First-principles data

1. TaWO5(OH) in P1: r2SCAN+rVV10 net moment 0.00 μB/formula unit
2. yttrium oxysulphate in C2/c: r2SCAN meta-GGA net moment 0.00 μB/formula unit
3. CoAu5 in Cmmm: vdW-DF-cx (remark: not the ground state) net moment 1.81 μB/formula unit
4. potassium metasilicate in C2/m: r2SCAN+rVV10 net moment 0.00 μB/formula unit
5. NaDyS$_2$ in R$\bar{3}$m: r2SCAN+rVV10 (remark: 4f moments left out) net moment 0.00 μB/formula unit
6. MnRhCoSi in F-43m: r2SCAN meta-GGA net moment 5.00 μB/formula unit
7. CaCoAuGe$_2$ in F222: r2SCAN meta-GGA (remark: another spin order may be lower) net moment 1.66 μB/formula unit
8. Eu$_2$LaPd$_4$Zn$_4$ in Immm: PBE+U (remark: another spin order may be lower) net moment 14.33 μB/formula unit
9. tetragonal potassium azide: r2SCAN meta-GGA net moment 0.00 μB/formula unit
10. LuCuZnAs$_2$ in P2/m: r2SCAN meta-GGA net moment 0.00 μB/formula unit
11. copper monobromide in R3m: PBE+D3 net moment 0.00 μB/formula unit
12. LiPr4Ga12 in Im-3m: r2SCAN meta-GGA (remark: 4f moments left out) net moment 0.00 μB/formula unit
13. CdCl2-type NiI2 in R-3m: optB88-vdW (remark: in its own antiferromagnetic order) net moment 0.00 μB/formula unit
14. LiCoMnO4 in P4322: r2SCAN meta-GGA net moment 3.00 μB/formula unit
15. (NO$_2$)H$_3$F$_4$ in Cm: rev-vdW-DF2 net moment 0.00 μB/formula unit
16. Cs$_2$CuAuS$_2$ in C2/m: r2SCAN meta-GGA net moment 0.00 μB/formula unit
17. BaUO4 in I41/a: r2SCAN meta-GGA net moment 0.00 μB/formula unit
18. BiRhRuO$_6$ in P4mm: r2SCAN+rVV10 net moment 1.54 μB/formula unit
19. tetragonal TbNi2Si2 in I4/mmm: r2SCAN meta-GGA (remark: other calculations of this phase find no net moment) net moment 6.23 μB/formula unit
20. TiGeF$_8$ in R$\bar{3}$: r2SCAN meta-GGA net moment 0.00 μB/formula unit
21. V$_4$Au$_2$C$_3$ in R$\bar{3}$m: r2SCAN meta-GGA net moment 0.00 μB/formula unit
22. MnRuRhSb in F$\bar{4}$3m: r2SCAN meta-GGA net moment 5.01 μB/formula unit
23. SrFeIrP$_2$ in I$\bar{4}$m2: r2SCAN meta-GGA net moment 0.00 μB/formula unit
24. CdI2-type iron dibromide: r2SCAN meta-GGA (remark: other calculations of this phase find no net moment) net moment 4.00 μB/formula unit
25. Hf$_2$Ta$_2$Mo$_5$Cr$_3$ in P6$_3$/mmc: DFT (PBE) net moment 0.00 μB/formula unit
26. Ti$_3$CAs in Cmcm: r2SCAN meta-GGA net moment 0.00 μB/formula unit
27. Bi$_2$Th$_3$O$_7$Se$_2$ in P$\bar{3}$m1: r2SCAN+rVV10 net moment 0.00 μB/formula unit
28. YMnIr in P1: r2SCAN meta-GGA net moment 0.1 μB/formula unit
29. PdCu$_{47}$Ge$_6$ in P$\bar{6}$: r2SCAN meta-GGA net moment 0.00 μB/formula unit
30. SrZn$_3$Al$_2$ in Cmmm: DFT-LDA net moment 0.00 μB/formula unit
31. SrMg$_2$Cl$_6$ in P$\bar{3}$1m: r2SCAN meta-GGA net moment 0.00 μB/formula unit
32. Lu2Mn2BiO7 in Cmc21: r2SCAN meta-GGA net moment 0.00 μB/formula unit